First-principles data

According to GGA-PBEsol, AuBr$_{2}$ClNa$_{4}$ (P2/m, No. 10) has a unit-cell volume (Z = 1) of 201.4 Å³ and a volume per atom of 25.18 Å³. According to r²SCAN, Ge$_{2}$Hf$_{5}$Pd (Cmcm, No. 63) has a cell volume (32 atoms) of 612.8 Å³ and a volume per atom of 19.15 Å³. At the GGA-PBE level, MgNbSn (P4/nmm) shows a volume of the unit cell (6 atoms) of 128.6 Å³. At the r²SCAN level, Si$_{2}$TaTi (Pmmm, No. 47) shows a volume of the conventional unit cell (4 atoms) of 60.09 Å³. At the GGA-PBEsol level, N$_{2}$NbTi (C2, No. 5) shows a unit cell volume (Z = 6) of 237.9 Å³. At the GGA-PBEsol level, ZrNiAl-type LaPdSn shows a cell volume V of 208.6 Å³, a number of atoms in the cell of 9 and a volume per atom of 23.18 Å³. According to AM05, Sr2ZrSnO6 (Fm-3m) has a conventional cell volume (Z = 4) of 549.1 Å³. At the r²SCAN level, Li2CaSnS4 (I-42m) shows a cell volume of 345.4 Å³ and a number of formula units Z of 2. At the MACE-MPA-0 (machine-learned potential) level, Mg$_{2}$O$_{4}$Ti (P-1, No. 2) shows a cell volume V of 84.63 Å³ and a number of atoms in the cell of 7. At the PET-MAD-S 1.6 (machine-learned potential) level, AlBPSb (R3m, No. 160) shows a unit cell volume (hexagonal axes, 12 atoms) of 233.7 Å³. At the HSE06 level, Hf$_{4}$SeTe$_{3}$ (C2, No. 5) shows a cell volume V of 357.3 Å³ and a number of formula units Z of 2. According to r2SCAN+rVV10, HoRh (Pm-3m, No. 221) has a cell volume of 38.08 Å³ and a number of atoms in the cell of 2.